Calculated properties

ScHf3Fe8 (No. 160) was studied in r²SCAN, where its field gradient Vzz (Sc) equals 0.05 ×10²¹ V/m², its field gradient's asymmetry (Sc) equals 0.00, its quadrupole coupling size (Sc) equals 0.266 MHz and its highest NQR line (Sc) equals 0.057 MHz.

Within r²SCAN, La7Pt3 (No. 186) is found to have an elastic constant (C11) of 70.3 GPa, an elastic constant (C12) of 47.4 GPa, an elastic constant (C13) of 33.5 GPa, an elastic constant (C33) of 65.4 GPa and an elastic constant (C44) of 14.8 GPa.

Within r²SCAN with HSE06's shift, melt-quenched amorphous Te62Sb29Ge9 (remark: a learned potential made the glass; this method failed a lab check: Tauc gap, between like materials) is found to have a calculated Tauc gap of 0.625 eV.

The (110) surface of Sr4Ti3IrO12 (P4/m) (ending in Sr4O4 over 2 O, from the bulk band edges) was studied in HSE06, where its surface ionization energy equals 3.39 eV.

Within r²SCAN, La4AgO7 (No. 12) is found to have a nearest neighbours (Ag–O) of 2.09 Å and a nearest neighbours (La–O) of 2.32 Å.

Within r²SCAN+rVV10, Nb2TeS3 (Pm) is found to have an elastic constant (C44) of 11.2 GPa, an elastic constant (C55) of 12.2 GPa, an elastic constant (C66) of 55.5 GPa, an elastic constant (C15) of 3.2 GPa, an elastic constant (C25) of -1.9 GPa and an elastic constant (C35) of 0.6 GPa.

The Vac(Ca)^{0} defect in petedunnite (CaZnSi2O6) (Ca-rich conditions) was studied in r²SCAN, where its unrelaxed formation energy equals 11.23 eV and its change of net moment equals 2 μB.

V5Ru2Pt3 (P4/mmm) was studied in r²SCAN, where its formation energy equals -0.43 eV per atom.

SbS (No. 164) was studied in r²SCAN+D3(BJ), where its density equals 5.005 g/cm³, its mean distance to the nearest neighbour equals 2.734 Å, its lattice constant a equals 3.950 Å and its mean distance from the Sb site to its first shell of neighbours equals 2.789 Å.

ordered InSb0.75P0.25 (No. 25) was studied in r²SCAN+rVV10, where its reflectance (450 nm) equals 38 %, its reflectance (550 nm) equals 40 %, its reflectance (633 nm) equals 42 % and its reflectance (650 nm) equals 42 %.

Within HSE06, α-Zr (P63/mmc) is found to have a Debye temperature of 331 K. As measured, it has a Debye temperature of 288 K (hexagonal, mean characteristic temperature).

Mo2SSe2Te (No. 160) was studied in HISS, where its calculated widest gap near the Fermi level equals 0.750 eV and its calculated gap between filled and empty levels equals 0.750 eV.

RbSb2 (No. 12) (at T = 300 K) was studied in r²SCAN+rVV10, where its median free path (heat carriers) equals 7.9 nm, its median speed (heat carriers) equals 1.2 km/s and its median lifetime (heat carriers) equals 6.2 ps.

luzonite Ga0.75Al0.25As was studied in r²SCAN + spin-orbit coupling, where its undoped carriers of each sign (600 K) equals 1.3e+14 per cm³ and its undoped carriers of each sign (900 K) equals 1.7e+16 per cm³.

Electrons in AgScP2S6 (No. 163) was studied in HSE06 + spin-orbit coupling, where its highest power factor over relaxation time (300 K) equals 21 ×10¹⁰ W/(m K² s), its highest power factor over relaxation time (600 K) equals 30 ×10¹⁰ W/(m K² s) and its highest power factor over relaxation time (900 K) equals 34 ×10¹⁰ W/(m K² s).

Within r²SCAN, ZnAuF6 (No. 14) is found to have a mean spins with what they induce (Au) of 1 μB.

Within r²SCAN+rVV10, Rb2K2CdSb2 (R-3m) is found to have an electrons per atom (filled shells, Sb 5s) of 1.8, a band centre from the valence band top (filled shells, Sb 5s) of -7.76 eV, an electrons per atom (filled shells, Sb 5p) of 4.6 and a band centre from the valence band top (filled shells, Sb 5p) of -0.71 eV.

Within r²SCAN+rVV10, Cs3PaCl8 (No. 121) is found to have an energy above hull of 58 meV/atom, a cohesive energy of 3.91 eV/atom, a density of 3.66 g/cm³ and a formation energy with spin-orbit coupling of -2.275 eV/atom.

Within r²SCAN, Mg2Pd9Bi (No. 123) is found to have a field gradient Vzz (Mg) of 0.06 ×10²¹ V/m², a field gradient's asymmetry (Mg) of 0.00, a quadrupole coupling size (Mg) of 0.294 MHz, a highest NQR line (Mg) of 0.088 MHz, a field gradient Vzz (Bi) of 6.10 ×10²¹ V/m² and a field gradient's asymmetry (Bi) of 0.00.

MgLa2TiO6 (No. 148) was studied in r²SCAN0, where its calculated band gap equals 6.05 eV.

CaLaCrVO6 (No. 7) was studied in r²SCAN+U, where its electron mass (along b) equals 3.9 m_e and its electron mass (along a) equals 5.1 m_e.

Within r²SCAN+rVV10 with HSE06 band edges, the Au2O3(010)/PdS2(001) interface is found to have a valence offset (film less substrate) of -0.64 eV and a conduction offset (film less substrate) of 0.96 eV.

ZrSe2I2 (No. 12) was studied in r²SCAN+rVV10, where its hole mass (at 9° from the normal to the bc plane) equals 1.3 m_e, its hole mass (at 9° from c) equals 2.5 m_e and its hole mass (along b) equals 5.3 m_e.

Within PBEsol, Na2ThAs2 (No. 164) ((11-20) biaxial strain, ε∥ = +2.4%, ε⊥ = 0) is found to have an energy relative to the unstrained cell of 8.832 meV/atom and a mean in-plane stress, positive in tension of 2.130 GPa.

Within r²SCAN+U, CsMnPuCl6 (No. 149) is found to have an energy above hull of 31 meV/atom and a density of 3.34 g/cm³.

Within r²SCAN, potassium aurate(III) (No. 63) is found to have a mean Bader charge (K) of 0.86 e, a mean Bader charge (Au) of 1.08 e and a mean Bader charge (O) of -0.97 e.

CrVS3 (P21/m) was studied in r²SCAN, where its field gradient Vzz (Cr) equals -0.41 ×10²¹ V/m², its field gradient's asymmetry (Cr) equals 0.39, its quadrupole coupling size (Cr) equals 1.47 MHz, its highest NQR line (Cr) equals 0.756 MHz, its field gradient Vzz (V) equals 2.61 ×10²¹ V/m² and its field gradient's asymmetry (V) equals 0.65.

Within r²SCAN+rVV10, PuSbOSe2 (No. 129) is found to have a states at Fermi level with spin-orbit coupling of 0.66 per eV per atom.

Within r²SCAN+rVV10, C14H14AgClN4O6 (No. 15) is found to have a shear modulus of 13.0 GPa, a Young's modulus of 33.1 GPa, a Poisson ratio of 0.27, a density of 2.10 g/cm³, a hydrostatic bulk modulus of 18.4 GPa and a universal anisotropy index of 3.4.

Within v2-sregTM, Zr2CoAs2 (P63/mmc) (remark: doubtful) is found to have a spin polarisation near the Fermi level of -25.54 %.

Within r²SCAN+rVV10, orthorhombic lanthanum scandium oxide is found to have a formation energy of -3.91 eV per atom.

FrAu (No. 225) was studied in r²SCAN, where its formation energy equals -0.25 eV per atom.